Au4Sn3 (I-43d)
functional: DFT-r2SCAN
states at the Fermi level per eV per atom of its element (Au 5d): 0.088
states at the Fermi level per eV per atom of its element (Sn 5s): 0.12
states at the Fermi level per eV per atom of its element (Sn 5p): 0.41